AgF2Rb (Cmcm)
functional: r²SCAN
volume of the unit cell: 604.5 Å³
number of formula units Z: 8